DFT results

Formula  Symmetry  System  Functional  Remark  Result
Rb2YScSe4  P2/m  -1.2% uniaxial strain along [001]  r2SCAN  -  calculated electronic band gap 2.0 eV
amorphous Al-Mg-La-Nb-O (cation ratio Al:Mg:La:Nb = 58:23:14:5)  -  -  r2SCAN+rVV10  a learned potential made the glass  mass density ρm 3.818 g cm⁻³; elastic modulus 118 GPa; avg. CN of cations 4.91; mean bond distance 2.002 Å; formation energy -3.23 eV atom⁻¹
Pb3SnO6  R-3  +2% uniaxial strain along [11-20], other dimensions held  r2SCAN  without LO-TO splitting  highest-frequency Γ mode without LO–TO splitting 643 cm-1
Cu6TaNbS8  P-4m2  -  r2SCAN  -  maximum squared thickness-shear coupling factor 0.9 %; max. e31,f (clamped film) 0.13 C/m²; (e31,f²/ε)_max 0.31 GPa
Na2HfSi2O7  P-1  -  r2SCAN  -  elastic modulus c45 9.7 GPa; elastic modulus c46 25.0 GPa; elastic modulus c56 -19.1 GPa
V2PtC  R-3m  -  r2SCAN  -  spectral width of the hyperbolic regime 0.00 eV; avg. Im ε_inter for λ from 800 to 2500 nm 42
TbHP4O12  P21/c  -  HSE06  4f levels left out  calculated minimum direct band gap 7.73 eV
Co2Au2Se5  Pm  -  r2SCAN+rVV10  the magnetic order is undecided  maximum magnetic moment on an individual atom 1.11 Bohr magnetons; μ_0M_s 0.13 T; magnitude of the spin polarisation P at the Fermi energy 84 %; min(E_non-FM) − EFM 0.0 meV per magnetic atom